## Hf2Ir2BiSb (P-4m2)
PET-OMAD-S (machine-learned potential) results
unit cell volume (Z = 1): 126.5 Å³
volume per atom: 21.08 Å³